Simulation summary

compound  space group  functional  remark  total magnetic moment [μB/formula unit]
BaCrSi2O7  Cmcm  PBE+U  another spin order may be lower  2.00
BaNbS3  Pma2  r2SCAN meta-GGA  -  0.32
CrCu3  Pmmn  TM  not the ground state  3.49
FeCoGaGe  F-43m  r2SCAN meta-GGA  -  0.00
MnFeAl  P6_3/mmc  r2SCAN meta-GGA  -  5.95
MgSe  P4222  r2SCAN meta-GGA  -  0.00
KCu2PS4  Pmn2_1  r2SCAN meta-GGA  -  0.00
MgTiN2  R-3m  r2SCAN meta-GGA  -  0.00
PaTc2Ga  Fm-3m  r2SCAN meta-GGA  -  0.00
OsInO4  P2_1/c  r2SCAN meta-GGA  other calculations of this phase find no net moment  2.40
Ca2Ni3Ru3B4  Imm2  r2SCAN meta-GGA  -  0.00
FeWCl7  P1  r2SCAN+D3(BJ)  another spin order may be lower  3.00
Co2Pd6Ni  Fmmm  DFT (PBEsol)  -  6.87
Ruddlesden-Popper Sr2TiO4  I4/mmm  HSE06 hybrid DFT  -  0.00
ferric titanate (Fe2TiO5)  Cmcm  r2SCAN+U  -  0.00
GdPd6Bi  Fm-3m  r2SCAN meta-GGA  the magnetic order is undecided  7.07
Sr4Mn4Sn3Ge  I4mm  HSE06 hybrid DFT  not the ground state  19.40
Ca5Au2  C2/c  r2SCAN meta-GGA  -  0.00
MnAuSn  F-43m  r2SCAN meta-GGA  -  4.21
Be15In2Ge15N32  P1  DFT (PBEsol)  -  0.00
LaPtAl  P2_1/m  r2SCAN meta-GGA  -  0.00
LiAl3GeSb2  Imm2  r2SCAN meta-GGA  -  0.00
Pb3TiO5  P1  r2SCAN+rVV10  -  0.00
MnFeSSe  Pmm2  r2SCAN meta-GGA  another spin order may be lower  3.93
PrSbTe  P4/nmm  WC  other calculations of this phase find no net moment  1.90
TiIr2O6  C2/m  r2SCAN meta-GGA  -  0.00
BaC  Amm2  r2SCAN+rVV10  -  0.00
Y4CoAu3Pb4  P-43m  DFT (PBEsol)  -  0.95
Mn3SnO  P-4m2  r2SCAN meta-GGA  -  0.00
Pb3Re3O11  Pn-3  r2SCAN meta-GGA  -  0.00
LiCuMgSnSe4  I-4  r2SCAN+rVV10  -  0.00
PbLu15W7ReO48  P1  r2SCANh  -  0.00